1. calcium iodide CaI2 (space group P-3m1): rev-vdW-DF2 volume of the conventional unit cell (Z = 1) 119.7 Å³, volume per atom 39.89 Å³
2. strontium fluoride SrF2 (space group P-62m): r2SCAN+rVV10 volume of the conventional unit cell 129.0 Å³, number of atoms in the cell 9
3. lithium calcium cobalt fluoride LiCaCoF6 (space group C2/c): r2SCAN+U volume of the conventional unit cell 438.1 Å³, number of formula units Z 4
4. Ca5GaGe2 (space group I4/mcm): r²SCAN volume of the conventional unit cell (32 atoms) 899.5 Å³
5. In3RhGa2 (space group Immm): HSE06 volume of the conventional unit cell 241.8 Å³, number of formula units Z 2
6. Mg4LaAg (space group P4/mmm): AM05 volume of the conventional unit cell (Z = 1) 138.5 Å³
7. calcium cadmium phosphide Ca2Cd2P3 (space group C2/m): HSE06 volume of the conventional unit cell 628.4 Å³, number of atoms in the cell 28
8. indium aluminum sulfide InAlS3 (space group Cm): PBE+D3(BJ) volume of the conventional unit cell 207.0 Å³, number of atoms in the cell 10
9. Ga3PAs2 (space group Cc): GGA-PBEsol volume of the conventional unit cell 522.2 Å³, number of atoms in the cell 24, volume per atom 21.76 Å³
10. hafnium platinum sulfide HfPtS4 (space group C2/m): HSE06+D3(BJ) volume of the conventional unit cell (Z = 2) 232.2 Å³
11. Ca-In compound CaIn3 (space group Pm-3m): r²SCAN volume of the conventional unit cell (4 atoms) 102.6 Å³
12. lithium europium arsenide Li2EuAs2 (space group I4/mmm): r²SCAN volume of the conventional unit cell 196.4 Å³, number of formula units Z 2
13. Cd2Br5(CN) (space group Cm): r2SCAN+rVV10 volume of the conventional unit cell 619.7 Å³, number of formula units Z 2
14. Co2Ni3Cu3 (space group P4mm): SevenNet-0 (machine-learned potential) volume of the conventional unit cell (8 atoms) 89.24 Å³
15. GaAl3PAs3 (space group Pm): r²SCAN volume of the conventional unit cell 177.7 Å³, number of formula units Z 1
16. Y2SSe2 (space group P-6m2): GGA-PBEsol volume of the conventional unit cell 144.5 Å³, number of formula units Z 1
17. La-Al-Sn compound LaAlSn (space group P-6m2): GGA-PBEsol volume of the conventional unit cell (3 atoms) 77.14 Å³
18. Ru-Al-Co compound Ru3AlCo3 (space group R3m): PET-OMat-S (machine-learned potential) (remark: not the ground state) volume of the conventional unit cell (hexagonal axes, 21 atoms) 268.6 Å³
19. aluminum nitride AlN (space group Fm-3m): LDA volume of the conventional unit cell (Z = 4) 64.18 Å³
20. CsCrP2Te7 (space group C2): GGA-PBE volume of the conventional unit cell (Z = 2) 883.5 Å³
21. potassium copper iron oxide KCuFe2O4 (space group C2): r²SCAN volume of the conventional unit cell (32 atoms) 508.5 Å³, volume per atom 15.89 Å³
22. HTaO3 (space group R-3c): GGA-PBEsol volume of the conventional unit cell (hexagonal axes, 30 atoms) 266.5 Å³
23. OsBe2 (space group I4/mmm): GGA-PBE volume of the conventional unit cell (6 atoms) 61.68 Å³
24. magnesium silver antimonide Mg2AgSb (space group Fm-3m): PET-MAD-S 1.6 (machine-learned potential) volume of the conventional unit cell 336.0 Å³, number of atoms in the cell 16
25. yttrium iridium indium germanide Y4Ir2InGe4 (space group C2/m): r²SCAN volume of the conventional unit cell (22 atoms) 450.3 Å³
26. iridium silicide IrSi (space group P21/c): PET-OMAD-S (machine-learned potential) volume of the conventional unit cell (Z = 4) 109.1 Å³
27. RuNbSe4 (space group P-6m2): rev-vdW-DF2 volume of the conventional unit cell (Z = 1) 125.4 Å³, volume per atom 20.90 Å³
28. RbHf8N9 (space group P-3m1): r²SCAN volume of the conventional unit cell 225.4 Å³, number of formula units Z 1
29. Ga2AsSb (space group P-4m2): GGA-PBE volume of the conventional unit cell 214.6 Å³, number of formula units Z 2, volume per atom 26.83 Å³
30. Co-Al compound Co5Al (space group P4/mmm): GGA-PBEsol volume of the conventional unit cell 64.73 Å³, number of formula units Z 1, volume per atom 10.79 Å³
31. In2SeS (space group P-6m2): PBE+D4 volume of the conventional unit cell 222.6 Å³, number of formula units Z 2
32. Cs2NaNbOBr5 (space group I4mm): r²SCAN volume of the conventional unit cell 623.3 Å³, number of formula units Z 2